Simulation summary

La6SbBi5 in C2/m by MACE-MPA-0 (machine-learned potential) (remark: without LO-TO splitting) -> maximum zone-center phonon frequency (no LO-TO splitting) 131 cm-1
PdIrNi2Ge2 in P-6m2 by rVV10 -> average volume per atom 14 Å3/atom